Task: estimate the r²SCAN+rVV10 with HSE06 band edges result for a Cl_O center in orthorhombic Cs₂O₂ (space group Immm).
Answer: zero-phonon line (ZPL) for electron capture at q = 0 1.93 eV, Franck–Condon relaxation energy on electron trapping by the 0 charge state 0.92 eV, average vibrational quantum for electron capture by a centre of charge 0 27 meV, lower bound on the Huang–Rhys factor S for electron capture in charge state 0 33.6, classical energy barrier to non-radiative electron capture by the defect in charge state 0 0.27 eV and PL band maximum ħω_max for radiative capture of a CBM electron in charge state 0 1.00 eV

Q: What does r²SCAN+rVV10 with HSE06 band edges give for a Ga_Se center in tetragonal CaGa₂Se₄ (space group I422) (remark: further charges may be stable)?
A: The zero-phonon line for hole capture in charge state 0 is 1.58 eV, the E_rel (h⁺ capture at q = 0) is 0.75 eV, the mean phonon energy of the q → q + 1 hole-capture transition with q = 0 is 15 meV, the lower bound on the Huang–Rhys factor S for hole capture in charge state 0 is 51.8, the classical activation energy for non-radiative capture of a hole by the defect with charge 0 is 0.23 eV and the free-to-bound emission peak (radiative hole capture, initial q = 0) is 0.82 eV.

Task: estimate the r²SCAN with HSE06 band edges result for V on Ga's site in Ga3O3(PO4) (space group R3m).
Answer: zero-phonon line for hole capture in charge state 0 3.11 eV, E_rel (h⁺ capture at q = 0) 1.08 eV, mean phonon energy of the q → q + 1 hole-capture transition with q = 0 90 meV, lower bound on the Huang–Rhys factor S for hole capture in charge state 0 12.0 and free-to-bound emission peak (radiative hole capture, initial q = 0) 2.02 eV

Q: What does r²SCAN with HSE06 band edges give for Ce on Ga's site in zinc-blende GaAs (space group F-43m)?
A: The zero-phonon line (ZPL) for electron capture at q = +1 is 1.09 eV, the Franck–Condon relaxation energy on electron trapping by the +1 charge state is 0.25 eV, the average vibrational quantum for electron capture by a centre of charge +1 is 15 meV, the lower bound on the Huang–Rhys factor S for electron capture in charge state +1 is 16.7, the classical energy barrier to non-radiative electron capture by the defect in charge state +1 is 0.73 eV and the PL band maximum ħω_max for radiative capture of a CBM electron in charge state +1 is 0.84 eV.

Q: What does r²SCAN with HSE06 band edges give for a Be_Al center in tetragonal Al₂S₃ (space group I4₁/amd) (8e site (0, 0.25, 0.2)) (remark: further charges may be stable)?
A: The zero-phonon line (ZPL) for electron capture at q = 0 is 2.04 eV, the Franck–Condon relaxation energy on electron trapping by the 0 charge state is 0.88 eV, the average vibrational quantum for electron capture by a centre of charge 0 is 40 meV, the lower bound on the Huang–Rhys factor S for electron capture in charge state 0 is 22.1, the classical energy barrier to non-radiative electron capture by the defect in charge state 0 is 0.38 eV and the PL band maximum ħω_max for radiative capture of a CBM electron in charge state 0 is 1.16 eV.

Task: estimate the r²SCAN with HSE06 band edges result for a N_O center in orthorhombic ZnAlON (space group Pmc2₁).
Answer: zero-phonon line (ZPL) for electron capture at q = 0 2.24 eV, Franck–Condon relaxation energy on electron trapping by the 0 charge state 0.45 eV, average vibrational quantum for electron capture by a centre of charge 0 70 meV, lower bound on the Huang–Rhys factor S for electron capture in charge state 0 6.5, classical energy barrier to non-radiative electron capture by the defect in charge state 0 1.76 eV and PL band maximum ħω_max for radiative capture of a CBM electron in charge state 0 1.79 eV

Task: estimate the r²SCAN+rVV10 with HSE06 band edges result for Sn on S's site in HfSnS3 (space group Pnma) (site 4c at 0.17 0.25 0.49) (remark: further charges may be stable).
Answer: zero-phonon line for hole capture in charge state +1 0.85 eV, E_rel (h⁺ capture at q = +1) 0.44 eV, mean phonon energy of the q → q + 1 hole-capture transition with q = +1 20 meV, lower bound on the Huang–Rhys factor S for hole capture in charge state +1 22.4, classical activation energy for non-radiative capture of a hole by the defect with charge +1 0.09 eV and free-to-bound emission peak (radiative hole capture, initial q = +1) 0.40 eV

Task: estimate the r²SCAN with HSE06 band edges result for a Si_Al center in rhombohedral CaAl₂O(BO₃)₂ (space group R3̄c).
Answer: zero-phonon line for hole capture in charge state 0 5.05 eV, E_rel (h⁺ capture at q = 0) 2.53 eV, mean phonon energy of the q → q + 1 hole-capture transition with q = 0 93 meV, lower bound on the Huang–Rhys factor S for hole capture in charge state 0 27.2, classical activation energy for non-radiative capture of a hole by the defect with charge 0 0.63 eV and free-to-bound emission peak (radiative hole capture, initial q = 0) 2.52 eV

Q: What does r²SCAN with HSE06 band edges give for C on O's site in Y2WO6 (space group P212121) (site 4a at 0.18 0.64 0.82) (remark: further charges may be stable)?
A: The zero-phonon line for hole capture in charge state 0 is 2.77 eV, the E_rel (h⁺ capture at q = 0) is 1.09 eV, the mean phonon energy of the q → q + 1 hole-capture transition with q = 0 is 70 meV, the lower bound on the Huang–Rhys factor S for hole capture in charge state 0 is 15.7, the classical activation energy for non-radiative capture of a hole by the defect with charge 0 is 0.64 eV and the free-to-bound emission peak (radiative hole capture, initial q = 0) is 1.67 eV.

Task: estimate the r²SCAN with HSE06 band edges result for a Cl_O center in monoclinic SrO₂ (space group C2/c).
Answer: zero-phonon line (ZPL) for electron capture at q = 0 3.04 eV, Franck–Condon relaxation energy on electron trapping by the 0 charge state 1.14 eV, average vibrational quantum for electron capture by a centre of charge 0 52 meV, lower bound on the Huang–Rhys factor S for electron capture in charge state 0 21.8, classical energy barrier to non-radiative electron capture by the defect in charge state 0 0.80 eV and PL band maximum ħω_max for radiative capture of a CBM electron in charge state 0 1.90 eV

Q: What does r²SCAN with HSE06 band edges give for interstitial Li in ZrF4 (space group P21/c) (remark: further charges may be stable)?
A: The zero-phonon line for hole capture in charge state 0 is 6.52 eV, the E_rel (h⁺ capture at q = 0) is 1.35 eV, the mean phonon energy of the q → q + 1 hole-capture transition with q = 0 is 70 meV, the lower bound on the Huang–Rhys factor S for hole capture in charge state 0 is 19.2, the classical activation energy for non-radiative capture of a hole by the defect with charge 0 is 4.98 eV and the free-to-bound emission peak (radiative hole capture, initial q = 0) is 5.18 eV.

Task: estimate the HSE06 result for a Luᵢ center in β-Lu₂Si₂O₇ (remark: further charges may be stable).
Answer: zero-phonon line for hole capture in charge state +2 4.34 eV, mean phonon energy of the q → q + 1 hole-capture transition with q = +2 63 meV and PL band width W(300 K) for hole capture by the +2 state 0.62 eV

Q: What does r²SCAN with HSE06 band edges give for a V_Ba center in orthorhombic BaAl₄O₇ (space group Pmn2₁)?
A: The zero-phonon line (ZPL) for electron capture at q = -1 is 3.81 eV, the Franck–Condon relaxation energy on electron trapping by the -1 charge state is 1.40 eV, the average vibrational quantum for electron capture by a centre of charge -1 is 74 meV, the classical energy barrier to non-radiative electron capture by the defect in charge state -1 is 1.04 eV, the PL band maximum ħω_max for radiative capture of a CBM electron in charge state -1 is 2.42 eV and the full width at half maximum of the emission band at 300 K for electron capture at charge -1 is 0.80 eV.

Task: estimate the r²SCAN+rVV10 with HSE06 band edges result for Cl on O's site in Bi6WO12 (space group R-3) (site 18f at 0.04 0.17 0.88) (remark: further charges may be stable).
Answer: zero-phonon line for hole capture in charge state 0 2.90 eV, E_rel (h⁺ capture at q = 0) 0.74 eV, mean phonon energy of the q → q + 1 hole-capture transition with q = 0 70 meV, lower bound on the Huang–Rhys factor S for hole capture in charge state 0 10.6, classical activation energy for non-radiative capture of a hole by the defect with charge 0 1.57 eV and free-to-bound emission peak (radiative hole capture, initial q = 0) 2.16 eV

Q: What does r²SCAN with HSE06 band edges give for a V_Si center in orthorhombic ZnSiAsP (space group I2₁2₁2₁) (remark: further charges may be stable)?
A: The zero-phonon line for hole capture in charge state -2 is 1.11 eV, the E_rel (h⁺ capture at q = -2) is 0.12 eV, the mean phonon energy of the q → q + 1 hole-capture transition with q = -2 is 26 meV, the lower bound on the Huang–Rhys factor S for hole capture in charge state -2 is 4.6, the classical activation energy for non-radiative capture of a hole by the defect with charge -2 is 2.04 eV and the free-to-bound emission peak (radiative hole capture, initial q = -2) is 0.99 eV.

Q: What does r²SCAN with HSE06 band edges give for a V_Bi center in tetragonal Hf₃Ni₄Bi₄ (space group I4̄2m) (4e site (0, 0, 0.27)) (remark: further charges may be stable)?
A: The zero-phonon line for hole capture in charge state 0 is 0.34 eV, the E_rel (h⁺ capture at q = 0) is 0.11 eV, the mean phonon energy of the q → q + 1 hole-capture transition with q = 0 is 12 meV, the lower bound on the Huang–Rhys factor S for hole capture in charge state 0 is 9.1, the classical activation energy for non-radiative capture of a hole by the defect with charge 0 is 0.11 eV and the free-to-bound emission peak (radiative hole capture, initial q = 0) is 0.22 eV.

Q: What does r²SCAN with HSE06 band edges give for a Cr_Ge center in monoclinic CaGe₄O₉ (space group C2) (4c site (0.22, 0.29, 0.32))?
A: The zero-phonon line (ZPL) for electron capture at q = +1 is 2.61 eV, the Franck–Condon relaxation energy on electron trapping by the +1 charge state is 1.19 eV, the average vibrational quantum for electron capture by a centre of charge +1 is 85 meV, the classical energy barrier to non-radiative electron capture by the defect in charge state +1 is 0.42 eV, the PL band maximum ħω_max for radiative capture of a CBM electron in charge state +1 is 1.42 eV and the full width at half maximum of the emission band at 300 K for electron capture at charge +1 is 0.78 eV.

Q: What does r²SCAN with HSE06 band edges give for O on F's site in BaGeF6 (space group R-3m)?
A: The zero-phonon line for hole capture in charge state -1 is 4.30 eV, the E_rel (h⁺ capture at q = -1) is 1.85 eV, the mean phonon energy of the q → q + 1 hole-capture transition with q = -1 is 49 meV, the lower bound on the Huang–Rhys factor S for hole capture in charge state -1 is 37.6, the classical activation energy for non-radiative capture of a hole by the defect with charge -1 is 0.81 eV and the free-to-bound emission peak (radiative hole capture, initial q = -1) is 2.45 eV.

Task: estimate the r²SCAN with HSE06 band edges result for La on Ca's site in CaGeO3 wollastonite (space group P-1) (site 2i at 0.26 0.43 0.71).
Answer: zero-phonon line for hole capture in charge state 0 4.31 eV, E_rel (h⁺ capture at q = 0) 2.36 eV, mean phonon energy of the q → q + 1 hole-capture transition with q = 0 46 meV and lower bound on the Huang–Rhys factor S for hole capture in charge state 0 51.7

Q: What does r²SCAN+rVV10 with HSE06 band edges give for a Pbᵢ center in orthorhombic PbO (remark: further charges may be stable)?
A: The zero-phonon line for hole capture in charge state +1 is 2.06 eV, the E_rel (h⁺ capture at q = +1) is 0.52 eV, the free-to-bound emission peak (radiative hole capture, initial q = +1) is 1.54 eV and the PL band width W(300 K) for hole capture by the +1 state is 0.41 eV.

Task: estimate the r²SCAN with HSE06 band edges result for a V_Zr center in triclinic ordered Hf₀.₈₇₅Zr₀.₁₂₅O₂ (space group P1̄) (remark: further charges may be stable).
Answer: zero-phonon line (ZPL) for electron capture at q = -3 3.59 eV, Franck–Condon relaxation energy on electron trapping by the -3 charge state 1.51 eV, average vibrational quantum for electron capture by a centre of charge -3 56 meV, lower bound on the Huang–Rhys factor S for electron capture in charge state -3 26.8, classical energy barrier to non-radiative electron capture by the defect in charge state -3 0.72 eV and PL band maximum ħω_max for radiative capture of a CBM electron in charge state -3 2.08 eV

Task: estimate the r²SCAN with HSE06 band edges result for a F_O center in tetragonal Zn₂TiO₄ (space group P4₃22) (Wyckoff 8d, x = 0.02, y = 0.26, z = 0.25) (remark: further charges may be stable).
Answer: zero-phonon line for hole capture in charge state 0 3.54 eV, E_rel (h⁺ capture at q = 0) 0.83 eV, mean phonon energy of the q → q + 1 hole-capture transition with q = 0 67 meV, lower bound on the Huang–Rhys factor S for hole capture in charge state 0 12.3, classical activation energy for non-radiative capture of a hole by the defect with charge 0 2.23 eV and free-to-bound emission peak (radiative hole capture, initial q = 0) 2.71 eV

Task: estimate the r²SCAN with HSE06 band edges result for Li vacancy in Li2O2 (space group P-62m) (site 3g at 0.64 0 0.5) (remark: further charges may be stable).
Answer: zero-phonon line (ZPL) for electron capture at q = 0 2.37 eV, Franck–Condon relaxation energy on electron trapping by the 0 charge state 1.68 eV, average vibrational quantum for electron capture by a centre of charge 0 107 meV, lower bound on the Huang–Rhys factor S for electron capture in charge state 0 15.8 and classical energy barrier to non-radiative electron capture by the defect in charge state 0 0.07 eV

Task: estimate the r²SCAN with HSE06 band edges result for a Biᵢ center in tetragonal Ag₃BiO₃ (space group I4₁) (remark: further charges may be stable).
Answer: zero-phonon line for hole capture in charge state +2 1.48 eV and E_rel (h⁺ capture at q = +2) 1.19 eV

Q: What does r²SCAN with HSE06 band edges give for a Li_Ca center in monoclinic K₂Ca₆Si₄O₁₅ (space group P2/c) (2e site (0, 0.7, 0.25)) (remark: further charges may be stable)?
A: The zero-phonon line (ZPL) for electron capture at q = 0 is 5.19 eV, the Franck–Condon relaxation energy on electron trapping by the 0 charge state is 1.23 eV, the average vibrational quantum for electron capture by a centre of charge 0 is 70 meV, the lower bound on the Huang–Rhys factor S for electron capture in charge state 0 is 17.6, the classical energy barrier to non-radiative electron capture by the defect in charge state 0 is 3.20 eV and the PL band maximum ħω_max for radiative capture of a CBM electron in charge state 0 is 3.96 eV.

Q: What does r²SCAN+rVV10 with HSE06 band edges give for a Ta_Th center in tetragonal ThCl₄ (space group I4₁/amd)?
A: The zero-phonon line for hole capture in charge state 0 is 2.66 eV, the E_rel (h⁺ capture at q = 0) is 0.75 eV, the mean phonon energy of the q → q + 1 hole-capture transition with q = 0 is 28 meV, the classical activation energy for non-radiative capture of a hole by the defect with charge 0 is 1.21 eV, the free-to-bound emission peak (radiative hole capture, initial q = 0) is 1.91 eV and the PL band width W(300 K) for hole capture by the 0 state is 0.49 eV.

Task: estimate the r²SCAN with HSE06 band edges result for a Si_Hf center in hexagonal SrHfSi₃O₉ (space group P6̄c2).
Answer: zero-phonon line (ZPL) for electron capture at q = +1 5.36 eV, Franck–Condon relaxation energy on electron trapping by the +1 charge state 1.54 eV, average vibrational quantum for electron capture by a centre of charge +1 80 meV, lower bound on the Huang–Rhys factor S for electron capture in charge state +1 19.2, classical energy barrier to non-radiative electron capture by the defect in charge state +1 2.37 eV and PL band maximum ħω_max for radiative capture of a CBM electron in charge state +1 3.82 eV

Q: What does r²SCAN with HSE06 band edges give for a Li_Sr center in tetragonal SrMoO₄?
A: The zero-phonon line (ZPL) for electron capture at q = 0 is 4.15 eV, the Franck–Condon relaxation energy on electron trapping by the 0 charge state is 1.29 eV, the average vibrational quantum for electron capture by a centre of charge 0 is 63 meV, the lower bound on the Huang–Rhys factor S for electron capture in charge state 0 is 20.6, the classical energy barrier to non-radiative electron capture by the defect in charge state 0 is 1.59 eV and the PL band maximum ħω_max for radiative capture of a CBM electron in charge state 0 is 2.86 eV.

Q: What does r²SCAN+rVV10 with HSE06 band edges give for Mo vacancy in MoTe2 (space group P-6m2) (site 2h at 1/3 2/3 0.32) (remark: further charges may be stable)?
A: The zero-phonon line for hole capture in charge state -1 is 0.74 eV, the E_rel (h⁺ capture at q = -1) is 0.10 eV, the mean phonon energy of the q → q + 1 hole-capture transition with q = -1 is 12 meV, the lower bound on the Huang–Rhys factor S for hole capture in charge state -1 is 8.7, the classical activation energy for non-radiative capture of a hole by the defect with charge -1 is 1.02 eV and the free-to-bound emission peak (radiative hole capture, initial q = -1) is 0.64 eV.

Task: estimate the r²SCAN+rVV10 with HSE06 band edges result for Sb on Sn's site in Cu2MgSnTe4 (space group I-4).
Answer: zero-phonon line (ZPL) for electron capture at q = +1 0.39 eV, Franck–Condon relaxation energy on electron trapping by the +1 charge state 0.09 eV, PL band maximum ħω_max for radiative capture of a CBM electron in charge state +1 0.30 eV and full width at half maximum of the emission band at 300 K for electron capture at charge +1 0.16 eV

Task: estimate the r²SCAN with HSE06 band edges result for a F_O center in monoclinic Ca₂Ta₂O₇ (space group C2/m) (8j, frac. coords. 0.23 0.16 0.21).
Answer: zero-phonon line for hole capture in charge state 0 4.99 eV, E_rel (h⁺ capture at q = 0) 1.15 eV, mean phonon energy of the q → q + 1 hole-capture transition with q = 0 81 meV, lower bound on the Huang–Rhys factor S for hole capture in charge state 0 14.2, classical activation energy for non-radiative capture of a hole by the defect with charge 0 3.21 eV and free-to-bound emission peak (radiative hole capture, initial q = 0) 3.84 eV

Q: What does r²SCAN with HSE06 band edges give for a F_O center in monoclinic Ge(TeO₃)₂ (space group P2₁/c) (4e site (0.27, 0.71, 0.59))?
A: The zero-phonon line for hole capture in charge state 0 is 3.18 eV, the E_rel (h⁺ capture at q = 0) is 1.40 eV, the mean phonon energy of the q → q + 1 hole-capture transition with q = 0 is 45 meV, the lower bound on the Huang–Rhys factor S for hole capture in charge state 0 is 31.5, the classical activation energy for non-radiative capture of a hole by the defect with charge 0 is 0.57 eV and the free-to-bound emission peak (radiative hole capture, initial q = 0) is 1.78 eV.